TaMoInC [P-3m1] by SCAN => volume per atom 14.9 Å³ per atom
double perovskite MoCaSr2O6 by r2SCAN meta-GGA => energy above hull (E_hull) 0.0 meV/atom, E_coh 5.77 eV per atom, crystallographic density D_x 4.90 g/cm3